Simulation summary

r²SCAN+rVV10 predicts that Tl2PrBiS4 [P2/m] (remark: 4f levels left out) has a formation energy relative to the convex hull of 8 meV/atom, a mass per unit volume of 6.70 g/cm^3 and a formation enthalpy with spin-orbit coupling of -1.013 eV per atom. r²SCAN predicts that Sr2CaTi3O9 [Fmm2] has a formation energy relative to the convex hull of 13 meV/atom, an E_coh of 6.46 eV per atom and a mass per unit volume of 4.77 g/cm^3. r²SCAN+rVV10 gives NaHfCl14 [P1] a formation energy relative to the convex hull of 88 meV/atom, an E_coh of 2.62 eV per atom, a mass per unit volume of 2.52 g/cm^3 and a formation enthalpy with spin-orbit coupling of -0.985 eV per atom. r²SCAN predicts that BaPaO3 [Pm-3m] has a formation energy relative to the convex hull of 57 meV/atom, an E_coh of 6.84 eV per atom, a mass per unit volume of 7.64 g/cm^3 and a formation enthalpy with spin-orbit coupling of -3.449 eV per atom. In experiments on CaSO4 (Cmcm), the cohesive energy is 2887.8 kJ/mol, or 4.9883 eV per atom (298 K, standard enthalpy of atomisation). In experiments on CaSO4 (orthorhombic, Cmcm), the density is 2.96 g/cm³ (298 K). r²SCAN gives CaSO4 [Pmn21] a formation energy relative to the convex hull of 31 meV/atom, an E_coh of 5.09 eV per atom and a mass per unit volume of 2.95 g/cm^3. r²SCAN predicts that Rb2PdTe3O12 [R-3m] has a formation energy relative to the convex hull of 0.0 meV/atom, an E_coh of 3.78 eV per atom, a mass per unit volume of 5.48 g/cm^3 and a formation enthalpy with spin-orbit coupling of -1.184 eV per atom. r²SCAN+rVV10 gives Cs2TiI5Br [I4mm] a formation energy relative to the convex hull of 4 meV/atom, an E_coh of 3.09 eV per atom, a mass per unit volume of 4.72 g/cm^3 and a formation enthalpy with spin-orbit coupling of -1.387 eV per atom. r²SCAN+rVV10 predicts that Ba3Sb4 [Fdd2] has a formation energy relative to the convex hull of 0.0 meV/atom, an E_coh of 3.66 eV per atom, a mass per unit volume of 5.40 g/cm^3 and a formation enthalpy with spin-orbit coupling of -1.108 eV per atom. r²SCAN+rVV10 gives Ca3GeSe4 [Pmm2] a formation energy relative to the convex hull of 36 meV/atom, an E_coh of 4.47 eV per atom and a mass per unit volume of 4.19 g/cm^3. Measurements on PuOI (P4/nmm) find a density of 8.46 g/cm³ (tetragonal, PbFCl type). r²SCAN+rVV10 gives PuOI [P4/nmm] a formation energy relative to the convex hull of 0.0 meV/atom, an E_coh of 5.38 eV per atom, a mass per unit volume of 8.64 g/cm^3 and a formation enthalpy with spin-orbit coupling of -2.688 eV per atom. r²SCAN+rVV10 gives K2CuP [Cmcm] a formation energy relative to the convex hull of 0.0 meV/atom, an E_coh of 2.81 eV per atom and a mass per unit volume of 2.82 g/cm^3. r²SCAN gives ScAlF6 [R-3] a formation energy relative to the convex hull of 0.0 meV/atom, an E_coh of 5.68 eV per atom and a mass per unit volume of 2.96 g/cm^3. r²SCAN+U predicts that PbCu2(TeO3)2Cl2 [P21] has a formation energy relative to the convex hull of 0.0 meV/atom, a mass per unit volume of 5.72 g/cm^3 and a formation enthalpy with spin-orbit coupling of -1.090 eV per atom. r²SCAN+rVV10 predicts that CdAlSbTe [R3m] has a formation energy relative to the convex hull of 15 meV/atom, an E_coh of 2.96 eV per atom, a mass per unit volume of 5.11 g/cm^3 and a formation enthalpy with spin-orbit coupling of -0.358 eV per atom. r²SCAN+U gives Li2NiO3 [C2/m] a formation energy relative to the convex hull of 0.0 meV/atom and a mass per unit volume of 4.24 g/cm^3. r²SCAN+rVV10 gives Rb3K2InCl6 [C2/m] a formation energy relative to the convex hull of 39 meV/atom, an E_coh of 3.29 eV per atom and a mass per unit volume of 2.79 g/cm^3.